Calculated properties

Compound; Symmetry; Method; Result
RbKAl2Si2; P4mm, tetragonal; r2SCAN; "nearest-neighbour Al–Si distance 2.58 angstrom; nearest-neighbour K–Si distance 3.32 angstrom; nearest-neighbour Rb–Si distance 3.43 angstrom"
SrGeSe2; Pmc21; r2SCAN+rVV10; "nearest-neighbour Ge–Se distance 2.41 angstrom; nearest-neighbour Sr–Se distance 3.08 angstrom"
Sr3Pd3Al2; Pnma, orthorhombic; r2SCAN; "nearest-neighbour Pd–Al distance 2.50 angstrom; nearest-neighbour Sr–Pd distance 3.00 angstrom"
MgHF; Pmn21; r2SCAN; "nearest-neighbour Mg–H distance 1.94 angstrom; nearest-neighbour Mg–F distance 1.98 angstrom"
LaHfZn2; P4/mmm; r2SCAN; "nearest-neighbour Hf–Zn distance 2.83 angstrom; nearest-neighbour La–Zn distance 3.27 angstrom"